Calculated properties

Crystal & Symmetry & Method & Electron-phonon coupling λ \\
\hline
Hf2Nb4Ag & I4/mmm & linear response in PBEsol & 0.91 \\
ScYSe$_{2}$ & R-3m, #166 & linear response in PBEsol & 0.87 \\